{"compound": "GeSb2Se4", "space_group": "No. 8", "method": "rev-vdW-DF2", "unit cell volume [Å³]": 364.0, "number of formula units Z": 2}
{"compound": "stannite-type Cu2MnSnS4", "method": "PBEsol", "unit cell volume [Å³]": 315.1, "number of formula units Z": 2}
{"compound": "holmium palladium silicide (HoPd2Si2)", "space_group": "No. 139", "method": "r2SCAN", "unit cell volume (10 atoms) [Å³]": 168.1}
{"compound": "CoNi3Si8", "space_group": "C2/m", "method": "GFN1-xTB (tight binding)", "volume of the unit cell [Å³]": 348.8, "number of formula units Z": 2}
{"compound": "intermetallic MnFeGa2", "space_group": "No. 123", "method": "r2SCAN", "volume of the unit cell (4 atoms) [Å³]": 53.72}
{"compound": "potassium rhodium selenide (KRhSe2)", "space_group": "No. 166", "method": "HSE06", "volume of the unit cell (hexagonal axes) [Å³]": 273.0, "number of atoms in the cell": 12, "volume per atom [Å³]": 22.75}
{"compound": "layered perovskite Sr2MoO4", "space_group": "I4/mmm", "method": "r2SCAN+rVV10", "cell volume V [Å³]": 196.6, "number of formula units Z": 2}
{"compound": "Ta4AsP7", "space_group": "P1", "method": "HISS", "unit-cell volume [Å³]": 190.3, "number of atoms in the cell": 12, "volume per atom [Å³]": 15.86}
{"compound": "intermetallic PdAgSn2", "space_group": "No. 164", "method": "r2SCAN", "unit cell volume [Å³]": 86.18, "number of formula units Z": 1, "volume per atom [Å³]": 21.54}
{"compound": "Sc2S", "space_group": "P63/mmc", "method": "r2SCAN", "unit-cell volume (6 atoms) [Å³]": 124.4}
{"compound": "titanium chromium aluminum carbide (TiCrAlC)", "space_group": "No. 164", "method": "LDA", "unit cell volume (Z = 2) [Å³]": 95.18}
{"compound": "LiZrRhSn", "space_group": "F-43m", "method": "r2SCAN+rVV10", "cell volume (Z = 4) [Å³]": 264.8, "volume per atom [Å³]": 16.55}
{"compound": "intermetallic La3Sc2Ag3", "space_group": "No. 71", "method": "r2SCAN", "volume of the unit cell (Z = 2) [Å³]": 431.2, "volume per atom [Å³]": 26.95}
{"compound": "CaPd2PSi", "space_group": "I4mm", "method": "r2SCAN+rVV10", "cell volume (Z = 2) [Å³]": 168.1, "volume per atom [Å³]": 16.81}
{"compound": "barium strontium titanium oxide (Ba3Sr2Ti5O15)", "space_group": "No. 12", "method": "revPBE+D3", "unit cell volume [Å³]": 621.5, "number of formula units Z": 2}
{"compound": "cesium lead fluoride (Cs4Pb3F10)", "space_group": "No. 139", "method": "r2SCAN", "unit-cell volume [Å³]": 798.0, "number of atoms in the cell": 34}
{"compound": "nickel silicide (NiSi2)", "space_group": "No. 225", "method": "optB88-vdW", "unit cell volume [Å³]": 163.0, "number of formula units Z": 4, "volume per atom [Å³]": 13.59}
{"compound": "SnSiGe2", "space_group": "No. 42", "method": "SOGGA", "cell volume V (16 atoms) [Å³]": 414.6}
{"compound": "potassium phosphide (K3P)", "space_group": "No. 194", "method": "r2SCAN+rVV10", "unit cell volume [Å³]": 274.0, "number of formula units Z": 2, "volume per atom [Å³]": 34.25}
{"compound": "Ni2Se3", "space_group": "Pmmn", "method": "r2SCAN+rVV10", "conventional cell volume (Z = 2) [Å³]": 206.4}
{"compound": "hafnium zirconium oxide (HfZrO4)", "space_group": "No. 115", "method": "RPBE", "unit-cell volume [Å³]": 70.23, "number of atoms in the cell": 6}
{"compound": "intermetallic AgMgSn", "space_group": "No. 107", "method": "HSE06", "remark": "doubtful: it relaxed to a cell whose proportions differ from the given one's by over 8%", "volume of the conventional unit cell (Z = 2) [Å³]": 129.4}
{"compound": "strontium lead oxide (Sr3PbO4)", "space_group": "No. 221", "method": "AM05+U", "cell volume [Å³]": 137.2, "number of atoms in the cell": 8}
{"compound": "C49-TiSi2", "method": "r2SCAN", "unit cell volume (Z = 4) [Å³]": 169.9}
{"compound": "gallium bismuth vanadium oxide (GaBiV2O8)", "space_group": "No. 2", "method": "PET-OMAD-S (machine-learned potential)", "cell volume V (24 atoms) [Å³]": 273.6}
{"compound": "Mg2GeZnO4", "space_group": "No. 160", "method": "WC", "cell volume (hexagonal axes) [Å³]": 251.8, "number of formula units Z": 3, "volume per atom [Å³]": 10.49}
{"compound": "Lu4N2O3", "space_group": "C2/m", "method": "SevenNet-l3i5 (machine-learned potential)", "volume of the unit cell [Å³]": 263.4, "number of formula units Z": 2}
{"compound": "magnesium tantalum nitride (MgTa2N4)", "space_group": "No. 227", "method": "B3LYP", "cell volume V (Z = 8) [Å³]": 691.6}
{"compound": "intermetallic La6IrCo", "space_group": "No. 2", "method": "r2SCAN", "conventional cell volume [Å³]": 273.9, "number of atoms in the cell": 8}
{"compound": "SmAcO2I2", "space_group": "No. 51", "method": "r2SCAN", "conventional cell volume (Z = 2) [Å³]": 334.6, "volume per atom [Å³]": 27.88}
{"compound": "vanadium tantalum germanide (VTaGe4)", "space_group": "No. 2", "method": "r2SCAN", "cell volume (Z = 1) [Å³]": 91.99}
{"compound": "indium iodide (InI)", "space_group": "No. 63", "method": "rVV10", "cell volume (8 atoms) [Å³]": 306.9}